Calculated properties

crystal & symmetry & theory & result \\
\hline
In3GaAs3P & Cm & DFT (LDA) & volume of the conventional unit cell 404.0 Å³; number of formula units Z 2 \\
Cd2GeTe4 & I-4 & vdW-DF3-opt2 & cell volume (Z = 2) 460.5 Å³ \\
ScClIBr & C2 & vdW-DF3-opt1 & volume of the unit cell (16 atoms) 504.3 Å³; volume per atom 31.52 Å³ \\
NaSr$_3$Mn$_4$O$_{12}$ & P$\bar{3}$m1 & DFT-r2SCAN & cell volume V 229.0 Å³; number of atoms in the cell 20; volume per atom 11.45 Å³ \\
Sr2CdPAs & Cmc21 & DFT-PBEsol & volume of the unit cell (Z = 4) 543.4 Å³ \\
InAu2Bi & Amm2 & PET-OMAD-S (machine-learned potential) & unit cell volume 177.1 Å³; number of formula units Z 2; volume per atom 22.14 Å³ \\
Ba$_3$Sn$_{11}$ & Immm & DFT-r2SCAN & conventional cell volume 899.6 Å³; number of formula units Z 2; volume per atom 32.13 Å³ \\
Ba$_2$Ir$_2$N$_3$F$_3$ & Fmm2 & DFT-PBE & unit cell volume (40 atoms) 794.1 Å³ \\
BaAgSb & P$\bar{6}$m2 & r2SCAN+rVV10 & volume of the unit cell 94.32 Å³; number of atoms in the cell 3; volume per atom 31.44 Å³ \\
CdZn$_3$S$_3$Te & Cm & DFT-PBEsol & unit cell volume 360.3 Å³; number of formula units Z 2; volume per atom 22.52 Å³ \\
Na2GaBO4 & I-4 & DFT-PBEsol & conventional cell volume 170.7 Å³; number of atoms in the cell 16; volume per atom 10.67 Å³ \\
ordered CdS$_{0.25}$Se$_{0.5}$Te$_{0.25}$ & P$\bar{4}$m2 & PBEsol+D3 & cell volume (8 atoms) 224.1 Å³; volume per atom 28.01 Å³ \\
Ta$_3$Mo$_8$N$_{18}$ & Amm2 & DFT-r2SCAN & unit cell volume 621.2 Å³; number of atoms in the cell 58 \\
InB$_3$N$_4$ & C2/m & DFT (LDA) & unit cell volume (32 atoms) 330.2 Å³; volume per atom 10.32 Å³ \\
La$_2$SnSi$_3$Sb$_2$ & Fmmm & DFT-HSE06 & conventional cell volume 762.6 Å³; number of formula units Z 4 \\
chalcopyrite CuGaS$_2$ & - & rSCAN & volume of the conventional unit cell 299.7 Å³; number of formula units Z 4 \\
Ta$_2$Ru$_2$CN & Pm & r2SCAN+SOC & unit-cell volume (Z = 1) 75.33 Å³ \\
ordered TaZrS$_3$Te$_{0.5}$Se$_{0.5}$ & Cm & DFT-PBEsol & volume of the conventional unit cell (24 atoms) 522.5 Å³ \\
La$_4$YTi$_4$N$_{10}$ & C2/m & DFT-r2SCAN & volume of the conventional unit cell 562.0 Å³; number of atoms in the cell 38; volume per atom 14.79 Å³ \\
In4N3As & Pmm2 & MS0 & unit cell volume 146.3 Å³; number of formula units Z 1; volume per atom 18.28 Å³ \\
ZrGaSi & P$\bar{6}$m2 & DFT (LDA) & unit cell volume (Z = 1) 49.21 Å³ \\
Li2Pd3AuH3 & P-62m & r2SCAN+rVV10 & cell volume V 102.3 Å³; number of formula units Z 1; volume per atom 11.37 Å³ \\
CrMn$_3$ & Pm$\bar{3}$m & DFT-PBEsol & volume of the conventional unit cell 42.36 Å³; number of formula units Z 1 \\
FeP$_3$N$_6$ & Ibam & r2SCAN+rVV10 & cell volume (Z = 4) 404.4 Å³ \\
InHS$_2$ & Pmn2$_1$ & DFT-r2SCAN & cell volume V (8 atoms) 158.9 Å³; volume per atom 19.86 Å³ \\
Mg$_2$ZnO$_3$ & P4/nmm & DFT-PBEsol & unit-cell volume 113.8 Å³; number of atoms in the cell 12 \\
ordered CuIn$_{0.5}$Ga$_{0.5}$O$_2$ & P$\bar{3}$m1 & DFT-PBE & volume of the unit cell 101.8 Å³; number of atoms in the cell 8 \\
Ta$_4$Ni$_2$N & Fd$\bar{3}$m & DFT-r2SCAN & volume of the conventional unit cell 1536 Å³; number of atoms in the cell 112 \\
Ca2LaN2 & R-3m & r2SCAN+rVV10 & volume of the unit cell (hexagonal axes, 15 atoms) 330.6 Å³ \\
Pb$_3$Zr$_2$SnO$_9$ & Amm2 & DFT-PBE & cell volume 442.8 Å³; number of formula units Z 2; volume per atom 14.76 Å³ \\
SbSCl & Pnma & r2SCAN+rVV10 & unit cell volume (Z = 4) 303.1 Å³; volume per atom 25.26 Å³ \\
Au$_3$NbSe$_2$STe & Cm & PET-OMat-S+D3(BJ) (machine-learned potential) & volume of the conventional unit cell 430.8 Å³; number of formula units Z 2; volume per atom 26.92 Å³ \\